First-principles data

formula  space group  theory  isochoric heat capacity (50 K) [J/(mol K)]  isochoric heat capacity (100 K) [J/(mol K)]  isochoric heat capacity (200 K) [J/(mol K)]  isochoric heat capacity (298 K) [J/(mol K)]  isochoric heat capacity (600 K) [J/(mol K)]  isochoric heat capacity (1000 K) [J/(mol K)]  measured
rhombohedral AlSiSe  R-3m, rhombohedral  r2SCAN+rVV10  15.0  33.3  55.2  64.2  72.0  73.8  -
orthorhombic SrCaPb  Pnma, orthorhombic  DFT (r2SCAN)  40.8  61.5  71.1  72.9  74.4  74.7  -
tetragonal Cu6TiMoSe8  P-42m, tetragonal  DFT (r2SCAN)  125  256  349  374  392  397  -
rhombohedral InNbO3  R-3, rhombohedral  r2SCAN+rVV10  29.0  51.5  82.5  99.0  116.5  121.5  -
wurtz-stannite Cu2CdSnS4  -  DFT (r2SCAN)  63.2  116.8  167.2  183.2  195.2  198.4  -
Ga2MoO6  P42/mnm  DFT (r2SCAN)  19.8  60.3  129.6  167.4  206.1  217.8  -
orthorhombic LaBiO3  Pnma, orthorhombic  DFT (r2SCAN)  31.5  61.5  94.5  108.5  120.0  123.0  -
BaSnO2  P21/c  DFT (r2SCAN)  31.2  55.2  78.4  88.0  96.4  98.4  -
trigonal Mo2SeS3  P3m1, trigonal  r2SCAN+rVV10  17.4  55.8  108.0  127.8  144.0  147.6  -
orthorhombic ErAsSe  Pnma, orthorhombic  DFT (r2SCAN)  26.7  54.3  68.7  72.0  74.1  74.7  -
monoclinic CuZrF6·4H2O  P21/c, monoclinic  r2SCAN+rVV10  68  146  244  302  378  418  -
sulvanite-type Cu3TaSe4  P-43m, cubic  DFT (r2SCAN)  68.0  135.2  178.4  189.6  196.8  198.4  -
tetragonal Ag2MnInSe4  I-4, tetragonal  r2SCAN+rVV10  88.8  147.2  183.2  192.0  197.6  199.2  -
monoclinic Ag2Ga2SeS3  C2, monoclinic  DFT (r2SCAN)  68.8  120.0  168.0  184.0  195.2  198.4  -
cubic perovskite SrSiO3  -  DFT (r2SCAN)  6.0  27.0  67.5  90.0  114.0  120.5  SrSiO3 (C2/c): heat capacity = 21.16 cal/(mol K) (298 K)
monoclinic La(SeO3)F  P21/m, monoclinic  DFT (r2SCAN)  38.4  71.4  104.4  121.2  140.4  145.8  -
triclinic CaS2O7  P-1, triclinic  DFT (r2SCAN)  41  77  127  159  211  233  -
LaMn2SiN  Cmcm  DFT (r2SCAN)  20.5  58.0  95.5  109.0  120.5  123.0  -
hexagonal CaAgBi  P63mc, hexagonal  r2SCAN+rVV10  38.4  60.6  70.8  72.9  74.4  74.7  -
orthorhombic Li3GaSiO5  Pna21, orthorhombic  DFT (r2SCAN)  13  50  123  169  222  239  -
CsNaS  P4/nmm  r2SCAN+rVV10  31.2  54.3  68.4  71.7  74.1  74.4  -
monoclinic V5Se4  C2/m, monoclinic  DFT (r2SCAN)  45.0  126.9  190.8  207.9  220.5  223.2  -
trigonal HgCdS2  P3m1, trigonal  r2SCAN+rVV10  40.0  63.2  86.4  93.2  98.0  99.2  -
mullite-type LaMn2O5  -  r2SCAN+U  16.8  52.0  116.0  150.4  184.8  194.4  -